First-principles data

ZrIrPdAl (F-43m) was studied in DFT (r2SCAN), where its N(E_F) equals 0.50 per eV per atom.
LaYNi2P2 (P-3m1) was studied in DFT (r2SCAN), where its N(E_F) equals 0.45 per eV per atom.
Within DFT (r2SCAN), TiMo2Al (F-43m) is found to have a N(E_F) of 0.96 per eV per atom.
Within DFT (r2SCAN), UMnGa5 (P4/mmm) is found to have a N(E_F) of 0.40 per eV per atom.
Within r²SCAN+rVV10, Ba2CeAcSe4 (P2/m) is found to have a N(E_F) of 0.59 per eV per atom.
MgNi5P (P4/mmm) was studied in DFT (r2SCAN), where its N(E_F) equals 0.60 per eV per atom.
Within DFT (r2SCAN), SrNi2P2 (P4/nmm) is found to have a N(E_F) of 0.65 per eV per atom.
Rh2MnIn (P4/mmm) was studied in DFT (r2SCAN), where its N(E_F) equals 0.27 per eV per atom.
NiBi3 (Im-3) was studied in r²SCAN+rVV10, where its N(E_F) equals 0.61 per eV per atom.
Within DFT (r2SCAN), GdPtP (P-6m2) is found to have a N(E_F) of 0.28 per eV per atom.
Ni3Rh13 (Amm2) was studied in DFT (r2SCAN), where its N(E_F) equals 1.20 per eV per atom.
Within DFT (r2SCAN), CuPtPSe2 (Cmc21) is found to have a N(E_F) of 0.078 per eV per atom.
TaMnRuPt (Pmmm) was studied in DFT (r2SCAN), where its N(E_F) equals 0.52 per eV per atom.
Within DFT (r2SCAN), Sc4Fe3In16 (P4/mmm) is found to have a N(E_F) of 0.43 per eV per atom.
Fe2CoSi (Immm) was studied in DFT (r2SCAN), where its N(E_F) equals 0.42 per eV per atom.
Within DFT (r2SCAN), Ca3Pd6Bi5 (Immm) is found to have a N(E_F) of 0.41 per eV per atom.